DFT results

[r²SCAN] Sr2Zn5Si [Cmcm]: formation energy relative to the convex hull = 72 meV/atom, E_coh per atom = 2.24 eV atom⁻¹, N(EF) = 0.59 per eV per atom, bare linear specific-heat coefficient γb = 11.04 mJ/(mol K²), D_calc = 5.25 g/cm³
[r²SCAN] HfMnGa [No. 194]: formation energy relative to the convex hull = 8 meV/atom, E_coh per atom = 4.54 eV atom⁻¹, N(EF) = 0.41 per eV per atom, bare linear specific-heat coefficient γb = 2.88 mJ/(mol K²), D_calc = 9.97 g/cm³, formation energy with SOC = -0.399 eV atom⁻¹
[r²SCAN+rVV10] Ba6Te3SeI2 [C2/m]: formation energy relative to the convex hull = 11 meV/atom, E_coh per atom = 4.21 eV atom⁻¹, N(EF) = 0.35 per eV per atom, bare linear specific-heat coefficient γb = 10.0 mJ/(mol K²), D_calc = 5.17 g/cm³, formation energy with SOC = -1.994 eV atom⁻¹
[r²SCAN] Ca₂CuSi₃ [No. 69]: formation energy relative to the convex hull = 0.0 meV/atom, E_coh per atom = 4.25 eV atom⁻¹, N(EF) = 0.13 per eV per atom, bare linear specific-heat coefficient γb = 1.86 mJ/(mol K²), D_calc = 3.12 g/cm³